DFT results

ZrTeSe (space group P2₁/m), temperature: 300
functional: r2SCAN+rVV10
4-phonon to total scattering rate ratio for heat-carrying modes (phonon BTE, r2SCAN, 300 K): 6.0 %
r2SCAN BTE mean free path Λ50 at 50% thermal conductivity accumulation at 300 K: 44.7 nm

ScTi(BO3)2 (space group P2/c), temperature: 300, grain: 20
functional: r²SCAN
4-phonon to total scattering rate ratio for heat-carrying modes (phonon BTE, r2SCAN, 300 K): 3.7 %
r2SCAN BTE mean free path Λ50 at 50% thermal conductivity accumulation at 300 K: 26.0 nm